LaRhH6 (R-3m) by r2SCAN -> volume 9 Å³/atom
P-62m Pd<sub>2</sub>Si (10-10) on Cmcm InPO<sub>4</sub> (010) by r2SCAN+rVV10 with HSE06 band edges (remark: this method failed a lab check: a barrier's change between two metals on one substrate) -> Φ<sub>Bn</sub> 1.14 eV, Φ<sub>Bp</sub> 3.39 eV
tetragonal Hf<sub>2</sub>Ti<sub>4</sub>In<sub>2</sub>N (No. 139) by r2SCAN (remark: metallic, and in good metals electrons carry most of the heat) -> bulk-to-shear modulus ratio 2.13, compressional wave velocity 4.88 km s⁻¹, transverse sound velocity 2.62 km s⁻¹, mean acoustic wave velocity 2.92 km s⁻¹, Debye temperature (Θ<sub>D</sub>) 336 K, κ<sub>L</sub>,min 0.84 W/mK
monoclinic RbCuFe<sub>2</sub>Br<sub>8</sub> (No. 12) by r2SCAN+U+rVV10 -> spacing between the uppermost valence band and the next one of like spin 0.05 eV
triclinic Lu<sub>2</sub>Cu(SO<sub>4</sub>)<sub>2</sub>(TeO<sub>3</sub>)<sub>2</sub> (No. 2) by r2SCAN+U -> energy above the convex hull 0.0 meV atom⁻¹, ρ<sub>calc</sub> 5.38 g/cc, energy of formation including the spin-orbit interaction -2.055 eV/atom
monolayer GaSe on IrO2(110) by r2SCAN+rVV10 with HSE06 band edges (remark: this method failed a lab check: a barrier's change between two contacts, against spectra) -> Φ<sub>Bn</sub> 2.32 eV, Φ<sub>Bp</sub> 0.671 eV
orthorhombic Sc<sub>2</sub>SeS<sub>2</sub> (No. 70), temperature: 600, bands: hse06, carriers: electrons, doping: 19 by perturbation theory (r2SCAN) -> high-frequency dielectric constant ε<sub>∞</sub> used in the AMSET calculation 7.6
rhombohedral RhAl<sub>3</sub>S<sub>6</sub> (No. 148), +1.6% uniaxial strain along [0001] by r2SCAN -> average transverse strain -0.337 %